Calculated properties

Within r²SCAN, HgAsO3 (space group P-31m) is found to have an electron density-of-states effective mass of 0.23 m_e, an effective conduction band density of states (300 K) of 2.8e+18 cm⁻³, an energy difference between the first and second conduction bands of 3.65 eV, an effective mass (holes) of 0.80 m_e, a valence band DOS mass of 1.6 m_e and a N_V (300 K) of 5.2e+19 cm⁻³.

Within r²SCAN, Rh3IrPt2 (space group P4/mmm) is found to have a mean Bader effective charge Q_B of Rh of 0.16 e, a mean Bader effective charge Q_B of Ir of -0.05 e and a mean Bader effective charge Q_B of Pt of -0.22 e.

Within HSE06+BSE, Ba2ZrGeO6 (space group P4/mmm) (33% unlike-species pairs, P4/mmm ordering) is found to have a n at 589 nm including e–h interaction of 2.186.

P21/c As2Se3(010) contacted by Fm-3m TiN(100) was studied in r2SCAN+rVV10 with HSE06 band edges (remark: this method failed a lab check: a barrier's change between two metals on one substrate), where its n-SBH equals 1.05 eV and its p-SBH equals 0.915 eV.

KBa2RhH8 (space group P-3m1) was studied in r²SCAN, where its heat of formation equals -0.52 eV per atom.

Within r²SCAN, RbTaB2O6 (space group Pmn21) is found to have an electron band mass of 1.00 m_e.

LaRh3GaB (space group Cmcm) was studied in r²SCAN, where its reflectance at 450 nm equals 51 %, its reflectance at 550 nm equals 49 %, its reflectance at 633 nm equals 51 % and its reflectance at 650 nm equals 52 %.

Within r²SCAN, WOs2Al3Ge2 (space group P4/mmm) is found to have a K_0 of 212 GPa.

Within r2SCAN+rVV10, FrCuZrSe3 (space group Cmcm) is found to have an energy above the convex hull of 0.0 meV/atom, a crystal density of 6.29 g cm⁻³ and an energy of formation including the spin-orbit interaction of -1.322 eV per atom.

Ir4Si5 (space group P21/m) was studied in r2SCAN+SOC (remark: The undoped crystal's own electrons and holes change the coefficient by 10 μV/K or more up to 10²¹ per cm³ at 300 K, up to 10²¹ at 600 K and up to 10²¹ at 900 K, and the second set's often at heavier doping and lower temperature too. Those values, of which some even have their sign reversed, hang on the overlap, and on giving electrons and holes the same relaxation time. HSE06 gives these bands no gap), where its thermoelectric power of the undoped crystal along its lowest-resistivity direction at 300 K equals 0 uV/K, its thermoelectric power of the undoped crystal along its lowest-resistivity direction at 600 K equals 0 uV/K, its thermoelectric power of the undoped crystal along its lowest-resistivity direction at 900 K equals 0 uV/K, its thermopower S at 300 K (undoped, direction of second-highest electrical conductivity) equals -3 uV/K, its thermopower S at 600 K (undoped, direction of second-highest electrical conductivity) equals -6 uV/K and its thermopower S at 900 K (undoped, direction of second-highest electrical conductivity) equals -10 uV/K.

A native aluminum interstitial in chalcopyrite In0.5Al0.5As (space group I-42d) was studied in HSE06, where its (+3/+2) CTL above the VBM equals 0.73 eV, its (+3/+2) CTL below the CBM equals 0.91 eV, its (+1/0) CTL above the VBM equals 1.64 eV and its (+1/0) CTL below the CBM equals 0.00 eV.

ZnW2O6 (space group Cc) was studied in r2SCAN+U, where its abs(m_spin) on W (SOC) equals 0.38 μB and its total spin magnetic moment with spin-orbit coupling equals 0.96 μB per formula unit.